DFT results

With LDA, we obtain for TiS2 [P-3m1] a unit-cell volume (3 atoms) of 51.78 Å³.

Calculations on ScYAl2N4 [P4/mmm] with PET-OMat-S (machine-learned potential) yield a unit-cell volume of 90.00 Å³ and a number of formula units Z of 1.

With PBEsol, we obtain for rock-salt zirconium nitride a unit-cell volume (8 atoms) of 94.31 Å³.

With OFR2, we obtain for permingeatite (Cu<sub>3</sub>SbSe<sub>4</sub>) a unit-cell volume (16 atoms) of 354.7 Å³.

Calculations on AuNi<sub>4</sub>Sc [F-43m] with PBEsol yield a unit-cell volume (24 atoms) of 304.0 Å³.

Calculations on Y<sub>2</sub>La<sub>4</sub>O<sub>9</sub> [C2/m] with PBEsol yield a unit-cell volume of 451.5 Å³ and a number of atoms in the cell of 30.

Calculations on Co<sub>3</sub>Ba<sub>2</sub>S<sub>5</sub> [Cmmm] with HSE06 (remark: not the ground state) yield a unit-cell volume of 494.3 Å³, a number of atoms in the cell of 20 and a volume per atom of 24.71 Å³.

With HSE06, we obtain for ZnBe<sub>3</sub>Te<sub>2</sub>S<sub>2</sub> [Cmm2] a unit-cell volume of 312.7 Å³ and a number of formula units Z of 2.